{"formula": "PtAg2Au", "sg": "C2/m", "xc": "DFT-r2SCAN", "energy above the hull (EAH) [meV atom⁻¹]": 29, "cohesion energy [eV atom⁻¹]": 3.76, "density of states at the Fermi level [per eV per atom]": 0.34, "bare electronic specific heat coefficient γ [mJ/(mol K²)]": 3.24, "crystallographic density Dx [g/cm^3]": 15.14, "SOC-corrected formation energy [eV atom⁻¹]": -0.043}
{"formula": "Nb2PdPt6", "sg": "C2/m", "xc": "DFT-r2SCAN", "energy above the hull (EAH) [meV atom⁻¹]": 68, "cohesion energy [eV atom⁻¹]": 6.25, "density of states at the Fermi level [per eV per atom]": 0.51, "bare electronic specific heat coefficient γ [mJ/(mol K²)]": 10.89, "crystallographic density Dx [g/cm^3]": 17.28, "SOC-corrected formation energy [eV atom⁻¹]": -0.564}
{"formula": "Ti2NbPt9", "sg": "P4/mmm", "xc": "DFT-r2SCAN", "energy above the hull (EAH) [meV atom⁻¹]": 55, "cohesion energy [eV atom⁻¹]": 6.38, "density of states at the Fermi level [per eV per atom]": 0.66, "bare electronic specific heat coefficient γ [mJ/(mol K²)]": 18.5, "crystallographic density Dx [g/cm^3]": 17.6, "SOC-corrected formation energy [eV atom⁻¹]": -0.781}
{"formula": "Sc3C2F", "sg": "Immm", "xc": "DFT-r2SCAN", "energy above the hull (EAH) [meV atom⁻¹]": 0.0, "cohesion energy [eV atom⁻¹]": 6.25, "density of states at the Fermi level [per eV per atom]": 0.02, "bare electronic specific heat coefficient γ [mJ/(mol K²)]": 0.36, "crystallographic density Dx [g/cm^3]": 3.84}